DFT results

## AgScP2S6 (space group P-31c), V_P defect
r²SCAN+rVV10 with HSE06 band edges results
unpaired electrons (charge +1): 0.00
unpaired electrons (charge 0): 1
unpaired electrons (charge -1): 0.00

## chalcopyrite magnesium silicon diphosphide (space group I-42d), C_P defect
r²SCAN with HSE06 band edges results
remark: further charges may be stable
unpaired electrons (charge 0): 1
unpaired electrons (charge -1): 0.00

## ordered Ga0.5Al0.5P (space group R3m), V_P defect, site 3a at 0 0 0.62
r²SCAN with HSE06 band edges results
remark: further charges may be stable
unpaired electrons (charge +3): 0.00
unpaired electrons (charge +1): 0.00
unpaired electrons (charge 0): 1
unpaired electrons (charge -1): 0.00
unpaired electrons (charge -2): 1

## lithium tetrafluoroaurate (LiAuF4) (space group C2/c), V_Li defect
r²SCAN with HSE06 band edges results
remark: further charges may be stable
unpaired electrons (charge 0): 1
unpaired electrons (charge -1): 0.00

## Cu2CdSnTe4 (space group I-42m), Sn on Cu's site
r²SCAN+rVV10 with HSE06 band edges results
remark: further charges may be stable
unpaired electrons (charge +2): 1
unpaired electrons (charge +1): 0.00

## Ba3As14 (space group P2_1/c), Sn_As defect, site 4e at 0.34 0.72 0.72
r²SCAN+rVV10 with HSE06 band edges results
remark: further charges may be stable
unpaired electrons (charge 0): 1
unpaired electrons (charge -1): 0.00

## TiO2-II (space group Pbcn), Ga on Ti's site
r²SCAN with HSE06 band edges results
unpaired electrons (charge +1): 0.00
unpaired electrons (charge 0): 1
unpaired electrons (charge -1): 0.00

## T-yttrium orthotantalate (space group I4_1/a), Ta_i defect
r²SCAN with HSE06 band edges results
remark: further charges may be stable
unpaired electrons (charge +5): 0.00
unpaired electrons (charge +4): 1
unpaired electrons (charge +3): 0.00
unpaired electrons (charge +1): 0.00
unpaired electrons (charge 0): 1
unpaired electrons (charge -1): 0.00

## ordered MoSe0.5S1.5 (space group P3m1), S_Mo defect, site 1a at 0 0 0
r²SCAN+rVV10 with HSE06 band edges results
remark: further charges may be stable
unpaired electrons (charge 0): 0.00
unpaired electrons (charge -1): 1

## kesterite-type copper magnesium tin selenide, Mg_Sn defect
r²SCAN with HSE06 band edges results
remark: further charges may be stable
unpaired electrons (charge -1): 1
unpaired electrons (charge -2): 0.00

## RbBiCr4O14 (space group P2_1/c), P_Cr defect, site 4e at 0.23 0.05 0.63
r²SCAN with HSE06 band edges results
unpaired electrons (charge +2): 1
unpaired electrons (charge +1): 0.00
unpaired electrons (charge 0): 1
unpaired electrons (charge -1): 0.00

## Ca2Bi2Se5 (space group P-3m1), Sn on Bi's site
r²SCAN+rVV10 with HSE06 band edges results
unpaired electrons (charge +1): 0.00
unpaired electrons (charge 0): 1
unpaired electrons (charge -1): 0.00